{"compound": "ordered W₀.₅Mo₀.₅S₂", "space_group": "Amm2", "system": "Nb-on-W substitution (Nb_W), in the growth that favours it most", "method": "r²SCAN+rVV10 with HSE06 band edges", "formation energy with Fermi level at valence band top (charge 0) [eV]": 0.21, "formation energy with Fermi level at valence band top (charge -1) [eV]": 0.31}
{"compound": "wolframite-type ScTaO4", "space_group": "P2/c", "system": "interstitial Ta, in the growth that favours it most", "method": "r²SCAN with HSE06 band edges", "formation energy with Fermi level at valence band top (charge +5) [eV]": -15.03, "formation energy with Fermi level at valence band top (charge +4) [eV]": -11.66, "formation energy with Fermi level at valence band top (charge +3) [eV]": -8.29, "formation energy with Fermi level at valence band top (charge +2) [eV]": -4.45, "formation energy with Fermi level at valence band top (charge +1) [eV]": -0.49, "formation energy with Fermi level at valence band top (charge 0) [eV]": 3.99}
{"compound": "PbAs2O6", "space_group": "P-31m", "system": "As vacancy, in the growth that favours it most", "method": "r²SCAN with HSE06 band edges", "formation energy with Fermi level at valence band top (charge +1) [eV]": 7.47, "formation energy with Fermi level at valence band top (charge 0) [eV]": 7.66, "formation energy with Fermi level at valence band top (charge -1) [eV]": 8.51, "formation energy with Fermi level at valence band top (charge -2) [eV]": 9.92, "formation energy with Fermi level at valence band top (charge -3) [eV]": 11.34, "formation energy with Fermi level at valence band top (charge -4) [eV]": 12.77}
{"compound": "TmAgSe2", "space_group": "P212121", "system": "Ag on Tm's site, in the growth that favours it most", "method": "r²SCAN with HSE06 band edges", "remark": "further charges may be stable", "formation energy with Fermi level at valence band top (charge -1) [eV]": 1.54, "formation energy with Fermi level at valence band top (charge -2) [eV]": 1.76}
{"compound": "Y₃KF₁₀", "space_group": "Fm3̄m", "system": "Y interstitial (Yᵢ), in the growth that favours it most", "method": "r²SCAN with HSE06 band edges", "formation energy with Fermi level at valence band top (charge +3) [eV]": -16.97, "formation energy with Fermi level at valence band top (charge +2) [eV]": -10.49, "formation energy with Fermi level at valence band top (charge +1) [eV]": -3.54, "formation energy with Fermi level at valence band top (charge 0) [eV]": 4.66, "formation energy with Fermi level at valence band top (charge -1) [eV]": 13.47}
{"compound": "C6H4Ag2N2O5", "space_group": "P21/c", "system": "C vacancy, site 4e at 0.37 0.16 0.28, in equilibrium with the phases into which the crystal would decompose", "method": "r²SCAN+rVV10 with HSE06 band edges", "remark": "Its formation energy is below zero at every Fermi level, so either the crystal takes up this defect in bulk, or a competing phase that would limit it isn't listed", "formation energy with Fermi level at valence band top (charge 0) [eV]": -0.17}
{"compound": "Ba3Al3As5", "space_group": "R-3c", "system": "Se on As's site, site 18e at 0.63 0 0.25, in the growth that favours it most", "method": "r²SCAN+rVV10 with HSE06 band edges", "formation energy with Fermi level at valence band top (charge +1) [eV]": -0.26, "formation energy with Fermi level at valence band top (charge 0) [eV]": 1.59, "formation energy with Fermi level at valence band top (charge -1) [eV]": 3.45}
{"compound": "akimotoite (magnesium metasilicate)", "space_group": "R3̄", "system": "Al-on-Si substitution (Al_Si), in the growth that favours it most", "method": "r²SCAN with HSE06 band edges", "remark": "further charges may be stable", "formation energy with Fermi level at valence band top (charge 0) [eV]": 1.28, "formation energy with Fermi level at valence band top (charge -1) [eV]": 3.11}
{"compound": "double perovskite MoZnBa₂O₆", "system": "Mo-on-Zn antisite defect (Mo_Zn), in the growth that favours it most", "method": "r²SCAN with HSE06 band edges", "formation energy with Fermi level at valence band top (charge +4) [eV]": -13.02, "formation energy with Fermi level at valence band top (charge +2) [eV]": -6.20, "formation energy with Fermi level at valence band top (charge +1) [eV]": -3.06}
{"compound": "SrP3", "space_group": "C2/m", "system": "S on P's site, site 8j at 0.15 0.25 0.99, in the growth that favours it most", "method": "r²SCAN with HSE06 band edges", "formation energy with Fermi level at valence band top (charge +1) [eV]": 1.52, "formation energy with Fermi level at valence band top (charge 0) [eV]": 2.07, "formation energy with Fermi level at valence band top (charge -1) [eV]": 2.75}
{"compound": "tetragonal scheelite BiVO4", "space_group": "I41/a", "system": "N on O's site, in the growth that favours it most", "method": "r²SCAN with HSE06 band edges", "formation energy with Fermi level at valence band top (charge +3) [eV]": -0.74, "formation energy with Fermi level at valence band top (charge +2) [eV]": 0.23, "formation energy with Fermi level at valence band top (charge 0) [eV]": 3.35, "formation energy with Fermi level at valence band top (charge -1) [eV]": 4.43}
{"compound": "y-YDS", "system": "O-site vacancy (V_O), site 4f at 0.33 0.08 0.59, in the growth that favours it most", "method": "r²SCAN with HSE06 band edges", "remark": "further charges may be stable", "formation energy with Fermi level at valence band top (charge +2) [eV]": -5.27, "formation energy with Fermi level at valence band top (charge +1) [eV]": -1.66, "formation energy with Fermi level at valence band top (charge 0) [eV]": 1.46, "formation energy with Fermi level at valence band top (charge -1) [eV]": 7.66}
{"compound": "PaRbS₃", "space_group": "Pm3̄m", "system": "Ba-on-Rb substitution (Ba_Rb), in the growth that favours it most", "method": "r²SCAN+rVV10 with HSE06 band edges", "remark": "further charges may be stable", "formation energy with Fermi level at valence band top (charge +1) [eV]": -1.23}
{"compound": "AlAg₂BSe₄", "space_group": "I4̄", "system": "Ag-site vacancy (V_Ag), site 2c at 0 0.5 0.25, in the growth that favours it most", "method": "r²SCAN with HSE06 band edges", "formation energy with Fermi level at valence band top (charge 0) [eV]": 0.87, "formation energy with Fermi level at valence band top (charge -1) [eV]": 0.99}
{"compound": "ZrSr₂O₄", "space_group": "Pbam", "system": "Li-on-Sr substitution (Li_Sr), in the growth that favours it most", "method": "r²SCAN with HSE06 band edges", "formation energy with Fermi level at valence band top (charge +1) [eV]": 1.67, "formation energy with Fermi level at valence band top (charge 0) [eV]": 1.84, "formation energy with Fermi level at valence band top (charge -1) [eV]": 2.88}
{"compound": "trihafnium tetranitride (Hf₃N₄)", "space_group": "C2/m", "system": "Sc-on-Hf substitution (Sc_Hf), site 4i at 0.23 0 0.73, in the growth that favours it most", "method": "r²SCAN with HSE06 band edges", "formation energy with Fermi level at valence band top (charge 0) [eV]": 2.58, "formation energy with Fermi level at valence band top (charge -1) [eV]": 2.58}